Calculated properties

crystal & symmetry & theory & average of the 4 shortest interatomic distances from the Sb site [angstrom] \\
\hline
CuAgSi4Sb6 & #8 & PBEsol & 2.600 \\